MnGe3Se4 (R3m) by r2SCAN+rVV10 -> density 5.64 g/cm³, cohesive energy 3.66 eV/atom
Ba2PdTeO6 (Fm-3m) by DFT-r2SCAN -> density 7.06 g/cm³, energy above competing phases 53 meV/atom, cohesive energy 4.65 eV/atom